* cerium iridium germanide (CeIrGe) in Pnma: DFT-r2SCAN net magnetization 0.17 T, P(EF) 50 %
* lanthanum indium selenide (La5InSe8) in I-4: r2SCAN+rVV10 electron effective mass in the ab plane 0.85 m₀, electron effective mass along [001] 1.1 m₀
* calcium bismuth antimonide (Ca10Bi3Sb3) in P-62m: r2SCAN+rVV10 calculated bandgap energy 0.00 eV
* chromium titanium telluride (CrTiTe4) in C2/m: r2SCAN+rVV10 (remark: metallic, and in good metals electrons carry most of the heat) Pugh's ductility index (B/G) 1.98, longitudinal elastic wave velocity (vl) 3.01 km s⁻¹, speed of sound (transverse waves) 1.65 km s⁻¹, average sound velocity 1.84 km s⁻¹, Debye temperature TD 183 K, theoretical minimum κL 0.39 W/m-K
* magnesium sulfide (MgS2) in R-3m: DFT-HSE06 V/N 20.5 Å³/atom
* Zr2W3Al intermetallic in R-3m: DFT-r2SCAN (remark: doubtful) ρλ product along [001] 11.29 10⁻¹⁶ Ω m²
* rubidium manganese oxide (RbMnO2) in P-1: r2SCAN+U elastic modulus c24 -4.7 GPa, elastic modulus c25 -1.2 GPa, elastic modulus c26 -9.3 GPa, elastic modulus c34 30.7 GPa, elastic modulus c35 5.6 GPa, elastic modulus c36 -2.6 GPa
* Au3In in Pm-3m: DFT-PBEsol (remark: without LO-TO splitting) highest optical phonon frequency at Γ 138 cm-1
* Al2MgO6Te in C2/c: DFT-HSE06 calculated bandgap energy 4.52 eV
* AlPSi in P3m1, p-type carriers: HSE06 + SOC thermoelectric power (TEP) at 900 K with doping of 1e+18 per cubic centimetre 675 μV K⁻¹, thermoelectric power (TEP) at 900 K with doping of 1e+19 per cubic centimetre 477 μV K⁻¹, thermoelectric power (TEP) at 900 K with doping of 1e+20 per cubic centimetre 283 μV K⁻¹, thermoelectric power (TEP) at 900 K with doping of 1e+21 per cubic centimetre 115 μV K⁻¹
* barium nickel silicide (BaNi4Si4) in I4/m: DFT-r2SCAN V/N 15.2 Å³/atom
* hafnium titanium oxide (HfTi3O8) in P-1, native titanium interstitial: r2SCAN with HSE06 band edges (remark: further charges may be stable) charge-state transition level (+4/+3) referenced to the VBM 2.40 eV, charge-state transition level (+4/+3) under the CBM 1.66 eV, charge-state transition level (+3/+2) referenced to the VBM 3.06 eV, charge-state transition level (+3/+2) under the CBM 1.00 eV
* MgCd5S4Se2 in Cm: DFT-PBEsol CBM effective mass 0.12 m₀
* NbTiSi in I4/mmm, on the lattice of ZrTiSi: DFT-PBEsol minimum optical phonon frequency ω_min at the Γ point (imaginary modes negative) 107.3 cm-1
* BaH2O8Te2 in P21/c: DFT-r2SCAN shortest H–O bond length 0.99 Å, shortest Te–O bond length 1.82 Å, shortest Ba–O bond length 2.69 Å
* strontium calcium magnesium fluoride (SrCa2MgF8) in P2/m: DFT-r2SCAN Fröhlich coupling constant α for electrons 4.81, electron polaron binding energy Ep 245 meV, polaronic electron mass 2.0 m₀, average ħω_LO 47 meV